| Crystal | Symmetry | Theory | Result |
|---|---|---|---|
| S13Ta7Te | R3 | r²SCAN+rVV10 | exfoliation energy per unit area 20.6 meV/Å² |
| P2Sn2Sr | P-3m1 | r²SCAN+rVV10 | exfoliation energy per unit area 23.1 meV/Å²; exfoliation energy E_exf 65 meV per atom; E_exf (lower-energy stacking) 32.0 meV/Å² |
| ClCuSeTe | P2_1/c | r²SCAN+rVV10 | exfoliation energy per unit area 21.6 meV/Å²; exfoliation energy E_exf 104 meV per atom; monolayer ionization potential 5.40 eV |
| Hf4Te5 | P6_3/mmc | r²SCAN+D3 | exfoliation energy per unit area 30.4 meV/Å²; exfoliation energy E_exf (dispersion term omitted) 6.6 meV/Å² |
| Ca(H2PO4)2·H2O | P-1 | r²SCAN+rVV10 | exfoliation energy per unit area 51.4 meV/Å²; exfoliation energy E_exf 45 meV per atom; exfoliation energy of the unrelaxed monolayer 85.8 meV/Å²; monolayer ionization potential 6.95 eV |
| NiTeS | P3m1 | r²SCAN+rVV10 | exfoliation energy per unit area 44.7 meV/Å²; exfoliation energy E_exf 168 meV per atom; monolayer density of states at the Fermi level 0.56 per eV per atom; vacuum level difference between the two sides of the monolayer 1.60 eV; geometric thickness of one layer (without vdW radii) 2.62 Å |
| PdSe6Ta2 | C2/m | r²SCAN+rVV10 | exfoliation energy per unit area 22.0 meV/Å²; exfoliation energy E_exf 79 meV per atom; monolayer density of states at the Fermi level 0.13 per eV per atom; single-layer band overlap 0.33 eV; monolayer work function 5.23 eV |
| CdI2 | P-3m1 | r²SCAN+rVV10 | exfoliation energy per unit area 12.6 meV/Å²; exfoliation energy E_exf 66 meV per atom; monolayer ionization potential 6.64 eV |
| CFeO7S | P-1 | r²SCAN+U+rVV10 | exfoliation energy per unit area 19.1 meV/Å²; exfoliation energy E_exf 30 meV per atom; monolayer ionization potential 9.18 eV; monolayer electron affinity χ 7.61 eV |